Simulation summary

At the HSE06 level, a chlorine–phosphorus defect pair (Cl(C)–P(Si)) in 4H-SiC (remark: Cl_C–P_Si(+4) may not be converged) shows a pair binding energy for Cl(C)^••• + P(Si)^• → (Cl(C)-P(Si))^•••• (energy cost of separating the pair) of -2.02 eV.

At the r2SCAN level, amorphous Hf59Zr24Al17 oxide (remark: a learned potential made the glass) shows a static relative permittivity εr of 18.724.